First-principles data

Within PBEsol, with HSE06's band energies, AgHg2AlS4 (I-42m) is found to have an acoustic-mode share of the resistance to electron transport, to the nearest 5 percent of 5 %, an electron transport lifetime τ<sub>tr</sub> of 35 fs, an electron mobility along the highest-mobility axis (full matrix elements) of 360 cm² V⁻¹ s⁻¹, a magnitude of the Seebeck coefficient at an electron concentration of 10¹⁸ cm⁻³ in that model of 250 uV/K, a conduction-band density-of-states mass from the HSE06 band structure of 0.17 m_e and a basal-plane electron mobility (tetragonal, trigonal or hexagonal crystal) of 330 cm² V⁻¹ s⁻¹.

AuCrS2 (R-3m) was studied in PBEsol+U (remark: without LO-TO splitting), where its ω<sub>max</sub>(Γ) equals 433 cm⁻¹.

Co<sub>3</sub>W<sub>2</sub>Si Laves phase was studied in r²SCAN, where its DOS at E<sub>F</sub> with SOC equals 0.93 per eV per atom and its atomisation energy per atom including spin-orbit effects equals 5.78 eV/atom.

NdMnSbO (P4/nmm) was studied in r²SCAN, where its average Bader charge of Nd equals 2.07 e, its average Bader charge of Mn equals 0.63 e, its average Bader charge of Sb equals -1.29 e and its average Bader charge of O equals -1.40 e.

Within r2SCAN+rVV10, InScS<sub>3</sub> (P2<sub>1</sub>/m, #11) (remark: without LO-TO splitting) is found to have an ω<sub>max</sub>(Γ) of 385 cm⁻¹.

GeO2 (Ama2) was studied in r²SCAN, where its Ge-projected mean phonon frequency equals 301 cm⁻¹ and its O-projected mean phonon frequency equals 490 cm⁻¹.

Within HSE06, IrGaO<sub>4</sub> (I4<sub>1</sub>md, #109) is found to have a max. abs. magnetic moment per Ir atom (within atomic spheres) of 0.77 μB and a max. abs. magnetic moment per O atom (within atomic spheres) of 0.14 μB.

MgPdSi2 (P21/m) was studied in r²SCAN, where its small-sphere absorption in water over the 400–700 nm range equals 14 μm²/μm³ and its small-sphere absorption in water over the 700–1350 nm range equals 6.6 μm²/μm³.

TbH2Br (R-3m) was studied in r2SCAN+rVV10, where its mean on-site interatomic force constant (IFC) for Tb equals 190 N/m, its mean on-site interatomic force constant (IFC) for H equals 65 N/m and its mean on-site interatomic force constant (IFC) for Br equals 83 N/m.

delafossite CuNdO<sub>2</sub> (evaluated at temperature T = 300 K) was studied in r²SCAN, where its lattice heat conductivity equals 6.5 W/m-K, its isotopically pure κ<sub>ph</sub> equals 6.6 W/m-K, its polycrystalline lattice thermal conductivity (100 nm grain size) equals 4.4 W/m-K, its phonon thermal diffusivity D<sub>ph</sub> equals 3.3 mm²/s, its isochoric heat capacity per unit volume equals 2.00 MJ/(m³ K) and its anharmonic linewidth/frequency (heat-capacity-weighted, %) equals 3.6.

Within HSE06, vanadium dioxide(A) (P4/ncc, #130) is found to have a theoretical smallest direct gap of 2.47 eV.

Within r2SCAN+rVV10, the Si(111) [Fd-3m]/La<sub>2</sub>GeI<sub>2</sub>(0001) [R-3m] interface is found to have a smallest cross-interface atomic separation of 3.46 angstrom.

SnBeAg<sub>2</sub>S<sub>4</sub> (I-42m, #121) was studied in DD-RSH-CAM with spin-orbit coupling, where its theoretical electronic band gap equals 1.9 eV.

Within r²SCAN, the point defect Va<sub>Sc</sub> (q = 0) in ScCsTe<sub>2</sub> (I4/mcm, #140) is found to have a change in total cell magnetization due to one vacancy of 1 μB.

Within r²SCAN, AlNi<sub>12</sub>VTi<sub>2</sub> (P-6m2, #187) is found to have an aluminum 3p occupation number per atom of 2.6 and an Al 3p-band center vs. E<sub>F</sub> (occupied states) of -4.43 eV.

Ir<sub>3</sub>WTi<sub>4</sub> (I4/mmm, #139) was studied in r²SCAN, where its small-sphere absorption in water over the 400–700 nm range equals 8.8 μm²/μm³ and its small-sphere absorption in water over the 700–1350 nm range equals 2.9 μm²/μm³.